Crystal & Space group & System & Functional & Remark & Result \\
\hline
Ti4Sb & Imma, orthorhombic & - & r²SCAN & - & calculated energy band gap 0.00 eV \\
GaAs3O6 & P31c, trigonal & - & HSE & - & volume per atom 20.7 Å³ per atom \\
Cs3Bi2Cl9 & P-3m1, trigonal & - & r2SCAN+rVV10 & - & electric field gradient Vzz at Bi -4.12 ×10²¹ V/m²; asymmetry parameter η of the Bi EFG tensor 0.00; magnitude of CQ(Bi) 42.1 MHz; Bi NQR frequency ν_NQR (highest line) 7.01 MHz \\
Ba3Rh2HfO9 & P-3m1, trigonal & - & r²SCAN & - & Ba RMS displacement per axis at 298 K 0.073 Å; Rh RMS displacement per axis at 298 K 0.049 Å; Hf RMS displacement per axis at 298 K 0.053 Å; O RMS displacement per axis at 298 K 0.089 Å \\
YMgFe2 & P4mm & - & r²SCAN & - & mass density 4.60 g/cm³; decomposition energy (negative if stable) 244 meV per atom; cohesive energy 3.60 eV atom⁻¹; density of states at the Fermi energy 0.98 per eV per atom \\
(001) Rb7Au5O2 surface & Immm, orthorhombic & terminated by Au over 2 Rb & r²SCAN & - & surface energy γ 0.15 J m-2 \\
cubic perovskite RbPbCl3 & - & - & r2SCAN with spin–orbit coupling & - & intrinsic Seebeck coefficient at 600 K 72 μV/K; intrinsic Seebeck coefficient at 900 K 52 μV/K \\
double perovskite Cs2NaYF6 & - & - & GW (G₀W₀@r2SCAN) & - & calculated min. direct gap 10.58 eV \\
LaAgOS & P4/nmm, tetragonal & p-type carriers & HSE06 with spin–orbit coupling & - & S at carrier concentration 1e+18 cm⁻³ and T = 300 K 540 μV/K; S at carrier concentration 1e+19 cm⁻³ and T = 300 K 346 μV/K; S at carrier concentration 1e+20 cm⁻³ and T = 300 K 172 μV/K; S at carrier concentration 1e+21 cm⁻³ and T = 300 K 51 μV/K \\
Zn3MnO4 & Pmn21, orthorhombic & - & r2SCAN+U & - & asymptotic Curie temperature 2.9 K \\
NaS & Cmce, orthorhombic & - & r²SCAN & - & ε(0) 8.0 \\
Hf3SiO8 & I-42m, tetragonal & F-on-O substitution, site 8i at 0.19 0.19 0.16, in the growth that favours it most & r2SCAN with HSE06 band edges & further charges may be stable & formation energy at the VBM for charge state +1 -3.68 eV; formation energy at the VBM for charge state 0 1.75 eV \\
Lu2Mn3NiSi4 & C222, orthorhombic & - & MACE-MPA-0 (machine-learned potential) & - & volume per atom 15.2 Å³ per atom \\
rhombohedral ZnPdF6(0001) grown on rhombohedral InF3(0001) & - & - & r2SCAN+rVV10 & - & separation work 1.20 J m-2; shortest distance across the interface 1.94 Å; dipole-induced potential shift at the interface 0.849 eV \\
CuAg & Pmmn, orthorhombic & - & r²SCAN & - & K0 125 GPa \\
NaLi3B2F10 & C2/m & +0.5% biaxial strain in the (001) plane & G0W0+BSE & - & electron–hole binding energy of the lowest direct excitonic state 2.243 eV; energy of the first bright exciton 10.38 eV; index of refraction n at a wavelength of 589 nm accounting for electron-hole attraction 1.317 \\